## amorphous La60Zr40 oxynitride with 5% N
r2SCAN+rVV10 results
remark: a learned potential made the glass
phonon entropy S_ph (T = 300 K): 2.84 k_B per atom
ZPE: 56.2 meV/atom

## AlCo3Si5 (space group C2/c, monoclinic)
r²SCAN results
distance to the convex hull: 32 meV/atom
atomisation energy per atom: 4.95 eV atom⁻¹
DOS at the Fermi level: 0.43 per eV per atom
unenhanced Sommerfeld coefficient γ: 9.18 mJ/(mol K²)
mass per unit volume: 4.94 g/cm^3

## Zr6CO2 (space group P-31m)
r2SCAN, harmonic results
upper-to-lower edge frequency ratio of the lowest phonon band gap (r2SCAN, 1 if no gap): 1.34
zero-point energy (r2SCAN): 45.8 meV/atom
vibrational contribution to the entropy at 298 K using the r²SCAN functional: 234.0 J/(mol K)

## FeAl5V2 (space group P-4m2, tetragonal)
PBEsol+DMFT results
remark: not the ground state
γ_el: 27.008 mJ/(mol K²)

## AgCoTi4 (110) surface (space group P4/mmm, tetragonal), 8.3 Å slab
PBEsol+DMFT results
γ_el: 32.154 mJ/(mol K²)

## Pt2TlSe3 (space group P-3m1, trigonal)
r²SCAN results
C_v(50 K): 60.0 J/(mol K)
C_v(100 K): 106.2 J/(mol K)
C_v(200 K): 135.6 J/(mol K)
C_v(298 K): 142.8 J/(mol K)
C_v(600 K): 148.2 J/(mol K)
C_v(1000 K): 148.8 J/(mol K)

## Co3Se4O10Cl2 (space group C2/m, monoclinic)
r2SCAN+U results
C_v(50 K): 87 J/(mol K)
C_v(100 K): 198 J/(mol K)
C_v(200 K): 317 J/(mol K)
C_v(298 K): 376 J/(mol K)
C_v(600 K): 443 J/(mol K)
C_v(1000 K): 462 J/(mol K)

## ordered Ni3In0.5Al0.5 (space group P4/mmm, tetragonal)
PBEsol+DMFT results
γ_el: 22.448 mJ/(mol K²)

## Cr2ScYB8 (space group Pmc21, orthorhombic)
r²SCAN results
distance to the convex hull: 8 meV/atom
atomisation energy per atom: 6.10 eV atom⁻¹
DOS at the Fermi level: 0.04 per eV per atom
unenhanced Sommerfeld coefficient γ: 1.1 mJ/(mol K²)
mass per unit volume: 4.77 g/cm^3

## Y2Se3 (space group C2/m, monoclinic)
GGA-PBEsol results
lowest zone-center optical phonon frequency (negative if imaginary): 74.92 1/cm
average linear CTE at 300 K: 10.33 ppm/°C
mean Gruneisen parameter ⟨γ⟩ (300 K): 0.947
molar heat capacity at constant pressure and 300 K: 120.80 J/(mol K)
S_298.15: 187.85 J/(mol K)

## Ga3PtSr (space group Cmcm, orthorhombic)
r²SCAN results
distance to the convex hull: 0.0 meV/atom
atomisation energy per atom: 3.96 eV atom⁻¹
DOS at the Fermi level: 0.26 per eV per atom
unenhanced Sommerfeld coefficient γ: 3.05 mJ/(mol K²)
mass per unit volume: 8.12 g/cm^3
DFT+SOC formation energy: -0.749 eV atom⁻¹

## ZnPt2Mg8 (space group Immm, orthorhombic)
r²SCAN results
distance to the convex hull: 37 meV/atom
atomisation energy per atom: 2.85 eV atom⁻¹
DOS at the Fermi level: 0.34 per eV per atom
unenhanced Sommerfeld coefficient γ: 8.7 mJ/(mol K²)
mass per unit volume: 5.26 g/cm^3
DFT+SOC formation energy: -0.423 eV atom⁻¹

## CoW2Ti (space group Imm2, orthorhombic)
PBEsol+DMFT results
γ_el: 20.880 mJ/(mol K²)

## CdNi4Ho (space group F-43m, cubic)
r²SCAN results
distance to the convex hull: 0.0 meV/atom
DOS at the Fermi level: 0.52 per eV per atom
unenhanced Sommerfeld coefficient γ: 7.32 mJ/(mol K²)
mass per unit volume: 10.18 g/cm^3
net magnetic moment excluding 4f moments: 0.60 μB per formula unit

## SnPtSr2O6 (space group P21/c, monoclinic)
r²SCAN results
C_v(50 K): 36 J/(mol K)
C_v(100 K): 96 J/(mol K)
C_v(200 K): 167 J/(mol K)
C_v(298 K): 201 J/(mol K)
C_v(600 K): 235 J/(mol K)
C_v(1000 K): 244 J/(mol K)

## Ni6TiSb (space group P4/mmm, tetragonal)
PBEsol+DMFT results
γ_el: 10.736 mJ/(mol K²)